DFT results

hexagonal GaInHf4C2(10-10) surface (space group No. 187)
functional: r2SCAN
surface energy per unit area: 1.94 J m-2

Ruddlesden–Popper Ru2Sr3O7 (space group No. 139), +2% biaxial strain parallel to (110), zero out-of-plane strain
functional: HISS
total magnetic moment per atom: 0.33 μ_B/atom

triclinic Cu5Pt6 (space group No. 1)
functional: r2SCAN
shortest Cu–Cu distance: 2.58 Å
shortest Pt–Cu distance: 2.59 Å

hexagonal BiAm3 (space group No. 194)
functional: r2SCAN+rVV10
σ_abs/V for a small spherical nanoparticle in water at λ = 400–700 nm: 16 μm²/μm³
σ_abs/V for a small spherical nanoparticle in water at λ = 700–1350 nm: 5.6 μm²/μm³

triclinic VTi6O12 (space group No. 1)
functional: r2SCAN+U with the gap of HSE06, with independent particles
optical constant k of the film at 248 nm: 0.56
n (film, λ = 248 nm): 2.88

wurtzite AlN, Zn_Al-C_N pair
functional: PBE0
pairing energy ((C_N–Zn_Al) (q = 0) from C_N (q = 0) + Zn_Al (q = 0), positive means attraction): 1.13 eV
pairing energy ((C_N–Zn_Al) (q = -1) from C_N (q = 0) + Zn_Al (q = -1), positive means attraction): 0.56 eV
pairing energy ((C_N–Zn_Al) (q = -2) from C_N (q = -1) + Zn_Al (q = -1), positive means attraction): -0.70 eV

monoclinic Nb8Cu2O21 (space group No. 12)
functional: r2SCAN + spin-orbit coupling
remark: The undoped crystal's own electrons and holes change the coefficient by 10 μV/K or more up to 10¹⁸ per cm³ at 600 K and up to 10¹⁹ at 900 K, and the second set's often at heavier doping and lower temperature too. Those values, of which some even have their sign reversed, hang on the gap, and on giving electrons and holes the same relaxation time. r2SCAN usually makes a gap too narrow. HSE06 gives these bands a gap of 2.09 eV; The holes are so heavy that they may hop rather than move in bands, which the calculation assumes
intrinsic carrier concentration n_i at T = 600 K: 6.5e+16 cm^-3
intrinsic carrier concentration n_i at T = 900 K: 3e+18 cm^-3

monoclinic Sc4SbTe2Se (space group No. 10)
functional: r2SCAN
lightness in the CIE L*a*b* color space: 62
CIELAB red-green coordinate a*: 1
CIELAB b* (+ yellow, − blue): 0.00
metric chroma C*_ab: 1